DFT results

## Au1 Cs1 Te3 U1 in Cmcm
r2SCAN+rVV10 results
largest sphere-integrated spin magnetisation: 2.19 Bohr magnetons

## Co2 In2 O7 in I41/amd
r2SCAN+U results
largest sphere-integrated spin magnetisation: 1.05 Bohr magnetons
E(best non-AM order) − E(best AM order): -0.3 meV per magnetic atom

## Li2 S4 Ta1 V1 in P-6m2
r2SCAN results
largest sphere-integrated spin magnetisation: 1.27 Bohr magnetons

## ordered MnGa0.5Al0.5 in Pmmm
r2SCAN results
largest sphere-integrated spin magnetisation: 3.31 Bohr magnetons

## Li2MnCl4 in Imma
r2SCAN+U results
largest sphere-integrated spin magnetisation: 4.49 Bohr magnetons
E(best non-AM order) − E(best AM order): -1.4 meV per magnetic atom

## Rb3NpSb3Se8 in R-3m
r2SCAN+rVV10 results
largest sphere-integrated spin magnetisation: 3.07 Bohr magnetons

## Co1 F4 Ra1 in P21
r2SCAN+U results
largest sphere-integrated spin magnetisation: 2.60 Bohr magnetons
E(best non-AM order) − E(best AM order): -11 meV per magnetic atom

## C1 Mg1 Mn2 Ru1 in P4/mmm
r2SCAN results
largest sphere-integrated spin magnetisation: 3.12 Bohr magnetons
E(best non-AM order) − E(best AM order): -189 meV per magnetic atom

## FeNi2Ir in I-4m2
r2SCAN results
largest sphere-integrated spin magnetisation: 3.12 Bohr magnetons

## Ac2 Cs3 Np1 Se6 in C2/m
r2SCAN+rVV10 results
largest sphere-integrated spin magnetisation: 3.77 Bohr magnetons

## Mn(H2PO4)2·2H2O in P21/c
r2SCAN+U+rVV10 results
largest sphere-integrated spin magnetisation: 4.29 Bohr magnetons
mean spin splitting ⟨ΔEs⟩ of the filled bands (topmost 1 eV): 0.003 eV
splitting between spin-up and spin-down bands averaged over the bottom 1 eV of empty states: 0.004 eV
E(best non-AM order) − E(best AM order): -0.1 meV per magnetic atom

## Ca1 Cu1 O2 in C2/m
r2SCAN+U results
largest sphere-integrated spin magnetisation: 0.66 Bohr magnetons
observed: Ca1 Cu1 O2 (P4/mmm): ordered moment = 0.51 μB (for Cu)

## LaMn2GeN in Cmcm
r2SCAN results
largest sphere-integrated spin magnetisation: 3.10 Bohr magnetons
E(best non-AM order) − E(best AM order): -203 meV per magnetic atom

## Ga2 Mg1 Mn1 in P4/mmm
r2SCAN results
largest sphere-integrated spin magnetisation: 3.62 Bohr magnetons

## Ba2 O6 Os1 Sc1 in Fm-3m
r2SCAN results
largest sphere-integrated spin magnetisation: 1.31 Bohr magnetons

## O6 Sc1 Sr2 W1 in R-3
r2SCAN+U results
largest sphere-integrated spin magnetisation: 0.43 Bohr magnetons

## Ba1 Cr2 La2 O7 in I4/mmm
r2SCAN+U results
largest sphere-integrated spin magnetisation: 2.36 Bohr magnetons

## Ca3 Fe5 O16 Sn3 in Pm
r2SCAN+U results
largest sphere-integrated spin magnetisation: 4.02 Bohr magnetons

## B4 Ir4 Pu1 in P42/n
r2SCAN results
largest sphere-integrated spin magnetisation: 4.80 Bohr magnetons

## Br1 Np1 O1 in R-3m
r2SCAN+rVV10 results
largest sphere-integrated spin magnetisation: 3.30 Bohr magnetons

## Fe1 Ge2 K1 O6 in C2/c
r2SCAN+U results
largest sphere-integrated spin magnetisation: 4.00 Bohr magnetons

## Mn1 N4 Pu2 Sr1 in Cmcm
r2SCAN results
largest sphere-integrated spin magnetisation: 3.71 Bohr magnetons
E(best non-AM order) − E(best AM order): -87 meV per magnetic atom

## Cu1 Gd1 S2 in P21/c
r2SCAN results
largest sphere-integrated spin magnetisation: 6.97 Bohr magnetons
mean spin splitting ⟨ΔEs⟩ of the filled bands (topmost 1 eV): 0.009 eV
splitting between spin-up and spin-down bands averaged over the bottom 1 eV of empty states: 0.011 eV

## Na2 O7 Ra1 U2 in I4/mmm
r2SCAN+U results
largest sphere-integrated spin magnetisation: 0.87 Bohr magnetons